Computed values

1. MgMnCoPt (space group F4̄3m): MACE-MPA-0 (machine-learned potential) volume of the conventional unit cell (16 atoms) 225.0 Å³
2. Y₂HfO₅ (space group Cmcm): r2SCAN+rVV10 volume of the unit cell 492.5 Å³, number of formula units Z 4
3. Hf₄Ir₄BiSb₃ (space group P4̄3m): DFT-r2SCAN cell volume V (Z = 1) 253.4 Å³
4. MoBO₄ (space group I4̄): PET-OMat-S (machine-learned potential) (remark: doubtful: it relaxed to a cell whose proportions differ from the given one's by over 8%) cell volume 182.5 Å³, number of atoms in the cell 12, volume per atom 15.21 Å³
5. CsLaS₂ (space group R3̄m): DFT-PBE unit cell volume (hexagonal axes, Z = 3) 397.2 Å³
6. WMoC2 (space group P-6m2): DFT-PBE unit cell volume 41.82 Å³, number of formula units Z 1, volume per atom 10.45 Å³
7. aluminum antimonide: MS2 volume of the unit cell 235.4 Å³, number of atoms in the cell 8
8. Mn2FeAl3 (space group P4/mmm): DFT-PBEsol conventional cell volume 72.91 Å³, number of atoms in the cell 6
9. calcium hexafluoroplatinate (space group R3̄): r2SCAN+rVV10 unit cell volume (hexagonal axes, 24 atoms) 334.1 Å³
10. Ba₃HfSnPbO₉ (space group P3m1): DFT-PBEsol unit cell volume 219.5 Å³, number of formula units Z 1
11. Cs8AgCu16V7Se32 (space group P1): r2SCAN+rVV10 cell volume (Z = 1) 1652 Å³
12. Sr19In9N9 (space group C2/m): r2SCAN+rVV10 cell volume V 3958 Å³, number of atoms in the cell 148
13. rock-salt ZnS (space group Fm-3m): DFT-HSE06 unit cell volume (Z = 4) 130.9 Å³
14. Nb₅Ir (space group Cmmm): r2SCAN+SOC unit cell volume 206.3 Å³, number of atoms in the cell 12
15. Cu2ZnSnS4 (space group Pmn21): DFT-HSE06 unit cell volume (Z = 2) 323.5 Å³
16. NiAs-type scandium monotelluride: LAK conventional cell volume (4 atoms) 107.0 Å³, volume per atom 26.76 Å³
17. Al₂TeS (space group P4/mmm): PET-OMat-S (machine-learned potential) unit-cell volume 87.22 Å³, number of formula units Z 1
18. AcB2C2 (space group P4/mbm): DFT-r2SCAN unit cell volume 124.7 Å³, number of formula units Z 2
19. Fe₈Co (space group I4/mmm): DFT-r2SCAN volume of the unit cell 209.7 Å³, number of atoms in the cell 18
20. VO₂(NO₃) (space group P2₁/m): r2SCAN+rVV10 conventional cell volume (Z = 2) 188.7 Å³
21. TaPSe (space group Immm): DFT-HSE06 volume of the unit cell (Z = 4) 206.1 Å³, volume per atom 17.18 Å³
22. NiCu₃ (space group Cmmm): DFT-r2SCAN volume of the conventional unit cell (8 atoms) 89.60 Å³, volume per atom 11.20 Å³
23. Li2CaAg2P2 (space group R-3m): DFT-PBEsol unit cell volume (hexagonal axes, Z = 3) 353.8 Å³
24. Sn₃Ge₃As₈ (space group R3): DFT-PBE conventional cell volume (hexagonal axes) 1096 Å³, number of formula units Z 3